DFT results

We ran r2SCAN+U on Ca$_3$UTi$_4$O$_{12}$ (space group Pm, #6) and found that its computed band gap of the insulating spin channel is 3.74 eV.
When Sr$_2$RhO$_4$ (space group I4$_1$/acd, #142) is calculated with DFT (r2SCAN), the computed band gap of the insulating spin channel is 1.05 eV.
When K$_3$Ag$_2$MnCl$_8$ (space group P-3m1, #164) is calculated with r2SCAN+U+rVV10, the computed band gap of the insulating spin channel is 4.03 eV.
When Ba2Cr7O14 (space group R-3m) is calculated with r2SCAN+U, the computed band gap of the insulating spin channel is 3.40 eV.
When BaBiOsO6 (space group P312) is calculated with DFT (r2SCAN), the computed band gap of the insulating spin channel is 1.22 eV.
We ran DFT (r2SCAN) on CeCu6O8Br (space group Fm-3m) and found that its computed band gap of the insulating spin channel is 0.34 eV.
When NiCr$_3$(PO$_4$)$_6$ (space group P1, #1) is calculated with r2SCAN+U, the computed band gap of the insulating spin channel is 2.56 eV.
We ran DFT (r2SCAN) on VCrFeSi (space group F-43m) and found that its computed band gap of the insulating spin channel is 0.54 eV.
When A-site-ordered perovskite PrCu3Mn4O12 is calculated with r2SCAN+U (remark: 4f levels left out), the computed band gap of the insulating spin channel is 2.46 eV.
We ran r2SCAN+U on LiAc3Fe2O9 (space group P-3m1) and found that its computed band gap of the insulating spin channel is 2.30 eV.